Simulation summary

crystal	symmetry	case	method	total energy per atom referenced to zero strain [meV/atom]	mean biaxial stress (tension positive) [GPa]
rutile SnO2	-	+1.5% (001) biaxial strain	PET-OMat-S (machine-learned potential)	4.456	3.651
SrGaSiH	P3m1, #156	-2% (0001) biaxial strain	PET-MAD-S 1.6 (machine-learned potential)	7.234	-3.215